DFT results

We ran PET-OMat-S+D3(BJ) (machine-learned potential) on chalcostibite CuSbS2 in Pnma and found that its unit cell volume is 320.9 Å³ and its number of formula units Z is 4.
When Tc2LaLiO6 in R3 is calculated with HSE06, the unit-cell volume (hexagonal axes) is 347.7 Å³ and the number of atoms in the cell is 30.
We ran N12 on AlZr2 in Cmcm and found that its volume of the conventional unit cell (12 atoms) is 243.6 Å³.
We ran r2SCAN+U on TiCrCaSrO6 in C2/c and found that its volume of the conventional unit cell is 448.8 Å³ and its number of formula units Z is 4.
We ran PBE on Al5P4As in I-4m2 and found that its unit-cell volume is 427.4 Å³ and its number of formula units Z is 2.
When Zn4As5P3 in P1 is calculated with PET-OMat-S+D3(BJ) (machine-learned potential), the cell volume V is 263.3 Å³ and the number of formula units Z is 1.
We ran r2SCAN on GaCdCuS3 in Cm and found that its unit cell volume is 247.8 Å³, its number of formula units Z is 2 and its volume per atom is 20.65 Å³.
We ran PBEsol on WNb in Pm-3m and found that its cell volume (2 atoms) is 32.92 Å³.
When SbTe5 in P2/m is calculated with r2SCAN-L, the cell volume is 201.9 Å³ and the number of formula units Z is 1.
When orthorhombic EuF3 is calculated with PET-OMat (a learned potential that was trained on PBE), at its own relaxed structure and not DFT's, the volume of the conventional unit cell is 218.7 Å³, the number of atoms in the cell is 16 and the volume per atom is 13.67 Å³.
We ran HSE06 on NaScS2 in R-3m and found that its unit-cell volume (hexagonal axes, 12 atoms) is 241.3 Å³.
When ordered GaP0.5Sb0.5 in R3m is calculated with PET-OMAD-S (machine-learned potential), the cell volume V (hexagonal axes, 12 atoms) is 289.2 Å³.
When AlCu3Ho3Si2 in P-62m is calculated with r2SCAN, the cell volume V (9 atoms) is 162.0 Å³.
When In8As8BrF47 in P1 is calculated with r2SCAN, the unit cell volume is 1006 Å³, the number of formula units Z is 1 and the volume per atom is 15.72 Å³.
We ran r2SCAN on Li32RuTa31O64 in Amm2 and found that its cell volume V (256 atoms) is 2432 Å³.
We ran r2SCAN+U on Sn2CrSrF8 in Pmmm and found that its unit cell volume is 184.6 Å³, its number of formula units Z is 1 and its volume per atom is 15.38 Å³.
We ran r2SCAN on WPaRb2O6 in Fm-3m and found that its volume of the unit cell is 586.0 Å³, its number of atoms in the cell is 40 and its volume per atom is 14.65 Å³.
When ZrCaO3 in P4mm is calculated with SevenNet-0 (machine-learned potential), the volume of the unit cell is 74.63 Å³ and the number of atoms in the cell is 5.
When Ga3PtNi2 in P2_12_12_1 is calculated with r2SCAN, the unit cell volume (24 atoms) is 318.0 Å³.
When PtHf3Te8 in P-3m1 is calculated with r2SCAN+D3(BJ), the cell volume is 351.7 Å³, the number of formula units Z is 1 and the volume per atom is 29.31 Å³.
When NbLaBa2O6 in R-3 is calculated with mBEEF, the cell volume (hexagonal axes, Z = 3) is 485.3 Å³ and the volume per atom is 16.18 Å³.
When SnAlNaS4 in I-4 is calculated with r2SCAN+rVV10, the unit cell volume (Z = 2) is 351.7 Å³.
We ran PBE on MnEr2B2 in P4_2/mnm and found that its unit-cell volume is 319.0 Å³ and its number of formula units Z is 4.
We ran PET-OMat-S (machine-learned potential) on Ir3Fe3Ni in Cmcm (remark: not the ground state) and found that its conventional cell volume is 358.8 Å³ and its number of atoms in the cell is 28.
When NaTl-type LiZn in Fd-3m is calculated with PBEsol+D3(BJ), the cell volume is 209.6 Å³ and the number of atoms in the cell is 16.
When C7H7NO3S in P-1 is calculated with PET-MAD-S 1.6+D3(BJ) (machine-learned potential), the cell volume V (38 atoms) is 374.1 Å³.
When Sc2LaAlO6 in R3 is calculated with r2SCAN, the unit cell volume (hexagonal axes, 30 atoms) is 346.1 Å³.
We ran MACE-MPA-0 (machine-learned potential) on PdCoGeSi in P4mm and found that its volume of the unit cell is 54.10 Å³ and its number of formula units Z is 1.
We ran r2SCAN on LiLaZn2Ge2 in P-3m1 and found that its cell volume V is 114.1 Å³ and its number of formula units Z is 1.
When Co2MnB3 in Cmcm is calculated with r2SCAN, the cell volume V (24 atoms) is 190.3 Å³.
We ran PBEsol on BaCaCdAsBi in Cmc2_1 and found that its conventional cell volume (20 atoms) is 612.0 Å³ and its volume per atom is 30.60 Å³.
When Ga2InB2Sb5 in R3m is calculated with MACE-MPA-0 (machine-learned potential), the unit cell volume (hexagonal axes, Z = 3) is 783.9 Å³.